Formula, Symmetry, Case, Functional, Effective mass of electrons [m0]
rhombohedral ZnSc₂O₄, "R3m, #160", -, DFT-r2SCAN, 0.80
rhombohedral AuScS₂, "R3m, #160", -, DFT-PBEsol, 0.42
monoclinic Cr₂FeBaO₈, "C2/m, #12", -, r2SCAN+U, 1.70
tetragonal Ga₂AgNaS₄, "I4̄, #82", -, r2SCAN+rVV10, 0.22
C28H20N4O10, P-1, -, r2SCAN+rVV10, 13.00
monoclinic AgTeS₂O₈, "C2/m, #12", -, r2SCAN+rVV10, 9.20
Pb2CaB2Se6, C2/m, -, DFT (LDA), 0.30
monoclinic Mg₃CaO₂S₂, "C2, #5", -, DFT-r2SCAN, 0.31
monoclinic VInZnF₆, "C2, #5", -, r2SCAN+U, 23.00
triclinic K₂Na₂P₄O₁₂·2H₂O, "P1̄, #2", -, DFT-r2SCAN, 0.54
anti-K2NiF4-type Bi₂Ca₄O, -, +1.5% uniaxial strain parallel to [100], WC, 0.19
C16H12Br2CuN8, P-1, -, r2SCAN+rVV10, 8.00
Cu(H2PO2)2, P21/c, -, r2SCAN+rVV10, 9.10
NaGaIn2F6, R-3m, -, DFT-PBEsol, 0.46
monoclinic Ge₃SSeTe, "Cm, #8", -, GLLB-SC, 0.19
trigonal Ra₂NH, "P3̄m1, #164", -, r2SCAN+rVV10, 0.26